Calculated properties

[WC] TiAl8(110) surface [#139], 12.2 Å thin film (remark: doubtful: it includes the strain energy of another functional's geometry): surface energy = 1.06 J/m2
[HSE06] BeZnGe2As4 [#121], Al atom occupying a Ge lattice site: transition level above valence band (0/-1) = 0.02 eV, transition level below conduction band (0/-1) = 0.44 eV
[PBEsol+D3(BJ)] LaGeAl3 [I4mm]: volume = 19.6 Å³/atom
[r2SCAN] CsLiRhF6 [#149]: hole mass (in the ab plane) = 26 m_e, hole mass (along c) = 25 m_e
[r2SCAN] YAgSnSe3 [#63]: energy above hull = 91 meV/atom, cohesive energy = 3.99 eV/atom, density = 6.13 g/cm³, formation energy with spin-orbit coupling = -1.011 eV/atom
[r2SCAN] Cd3W in contact with a-ZrO2 (remark: a learned potential made the glass): work function of the parted electrode = 3.837 eV, unrelaxed work of separation = 0.609 J/m²
[PET-OMat-S (machine-learned potential)] Sc5AlN6 [Cmmm]: lowest optical phonon at the zone centre (negative if imaginary) = -91.25 cm⁻¹
[r2SCAN+rVV10] AgMg(110)/4H-type silicon carbide (10−10) interface: spacing = 1.76 Å
[r2SCAN] melt-quenched amorphous Hf0.55Sr0.45O1.55 (remark: a learned potential made the glass): static dielectric constant = 14.8
[r2SCAN] RaSrSmCu3O6 [#99]: volume = 14.8 Å³/atom
[r2SCAN] FeNi5P [#123]: log moment slope with log volume = 0.59, hydrostatic bulk modulus = 207 GPa
[r2SCAN] Sc2SnSe [#166] (remark: doubtful: it relaxed to a cell whose proportions differ from the given one's by over 8%): lowest optical phonon at the zone centre (negative if imaginary) = 130.4 cm⁻¹
[r2SCAN] Ba2SmCu3O6 [P4/mmm], (100) surface, ending in Cu2.5O3 (out of Cu3O4) over Ba2SmO2: work function = 5.12 eV
[r2SCAN+U] CaNiP2O7 [P-1], (100) surface, ending in O over O: filled surface states above valence top = 0.71 eV, empty surface states below conduction bottom = 0.30 eV, tensile surface stress averaged over directions = 1.1 N/m
[r2SCAN] cubic antiperovskite Ca3SnN: interband ε2 (0.5 eV) = 12, interband ε2 (0.75 eV) = 15, interband ε2 (1 eV) = 11, interband ε2 (1.25 eV) = 6.3, interband ε2 (1.5 eV) = 4.0, interband ε2 (2 eV) = 1.0
[r2SCAN] Sc5Co4Ru [#123]: interband ε2 (0.5 eV) = 40, interband ε2 (0.75 eV) = 35, interband ε2 (1 eV) = 34, interband ε2 (1.25 eV) = 31, interband ε2 (1.5 eV) = 23, interband ε2 (2 eV) = 17
[MS-B86bl] Rb, thin film exposing the (001) face, thickness of about 11 Å, with substitution of the outermost Rb by In (remark: doubtful): density of states within about 0.2 eV of the Fermi level = 1.073 states/eV per atom
[HSE06 + SOC] cubic WO3, electron transport: Seebeck coefficient at 600 K (doping 1e+18 per cm³) = -560 μV/K, Seebeck coefficient at 600 K (doping 1e+19 per cm³) = -366 μV/K, Seebeck coefficient at 600 K (doping 1e+20 per cm³) = -206 μV/K, Seebeck coefficient at 600 K (doping 1e+21 per cm³) = -78 μV/K
[r2SCAN] Ba2LuSbO6 [Fm-3m]: formation energy = -2.95 eV/atom
[OFR2] HfSc2B6 [P6/mmm]: volume = 9.9 Å³/atom
[r2SCAN] ScZr2N3 [#164], using the YZr2N3 cell parameters: lowest optical phonon at the zone centre (negative if imaginary) = 120.1 cm⁻¹
[vdW-DF-C09] ZnAl2SeTe3 [#1]: mean electron effective mass = 0.21 m_e
[r2SCAN+rVV10] C8H5NOS2 [Pna21]: electron mass (along c) = 2.5 m_e, electron mass (along b) = 4.6 m_e, electron mass (along a) = 8.6 m_e
[r2SCAN with HSE06 band edges] La2SnS5 [#55], Sb atom occupying a Sn lattice site, optimal growth conditions for forming the defect: formation energy with Fermi level at valence band top (charge +1) = -0.21 eV, formation energy with Fermi level at valence band top (charge 0) = 0.20 eV, formation energy with Fermi level at valence band top (charge -1) = 0.73 eV